First-principles data

| Compound | Symmetry | Case | Functional | E_f(q = +1, EF = E_VBM) [eV] | E_f(q = -1, EF = E_VBM) [eV] |
|---|---|---|---|---|---|
| Cs3B6H12Se4Br | P63mc | Br on Se's site, site 2b at 1/3 2/3 0.28, in equilibrium with the phases into which the crystal would decompose | r2SCAN with HSE06 band edges | 0.42 | 4.69 |